Simulation summary

Task: estimate the DFT (PBEsol) result for FePtO3 in Cmmm, no. 65 (remark: another spin order may be lower).
Answer: total spin moment per formula unit 2.99 μB